We ran r²SCAN on Ca2MgBiN in P4/mmm, no. 123 and found that its occupation n_6s per Bi atom is 1.8, its occupied Bi 6s band centre relative to E_F is -10.78 eV, its occupation n_6p per Bi atom is 4.9, its occupied Bi 6p band centre relative to E_F is -2.20 eV, its occupation n_2p per N atom is 4.9 and its occupied N 2p band centre relative to E_F is -2.42 eV.